RbFeBr4 [I41/a]
functional: r2SCAN+rVV10
magnetic moment per formula unit: 0.00 μB